Calculated properties

According to r2SCAN+U, PbIn2CrF8 in P-1 has a magnetic moment of 4.00 μB per formula unit. According to rev-vdW-DF2, SrBiS2F in P4/nmm has a total magnetic moment per formula unit of 0.00 μB. According to r²SCAN, Y2Co17 in R-3m has a magnetic moment of 28.82 μB/formula unit. At the LDA level, Sc2FeRu in P4/mmm (remark: another spin order may be lower) shows a magnetic moment per formula unit of 0.85 μB.